According to r2SCAN+D4, Nb2Se3S in P3m1 has a volume of 22 Å³/atom.